r2SCAN+U gives Cu5Co19O32 (Cm) a conventional cell volume (112 atoms) of 1045 Å³ and a volume per atom of 9.330 Å³.

PBEsol predicts that Ti2V4W3 (P-3m1) has a conventional cell volume of 130.1 Å³, a number of atoms in the cell of 9 and a volume per atom of 14.46 Å³.

r2SCAN predicts that NbNi2Pd (P2_1/m) has a conventional cell volume of 317.5 Å³ and a number of atoms in the cell of 24.

HSE06 predicts that GaTaN2 (P6_3/mmc) has a conventional cell volume of 79.12 Å³, a number of formula units Z of 2 and a volume per atom of 9.890 Å³.

r2SCAN+U+rVV10 predicts that WF3 (Pnma) has a conventional cell volume of 225.6 Å³ and a number of atoms in the cell of 16.

LDA predicts that AlBP2 (P3m1) has a conventional cell volume of 61.76 Å³ and a number of formula units Z of 1.

r2SCAN+rVV10 predicts that SnGe3O4 (P1) has a conventional cell volume of 131.4 Å³, a number of formula units Z of 1 and a volume per atom of 16.42 Å³.

r2SCAN predicts that chalcopyrite copper gallium selenide (I-42d) has a conventional cell volume of 349.0 Å³, a number of atoms in the cell of 16 and a volume per atom of 21.81 Å³.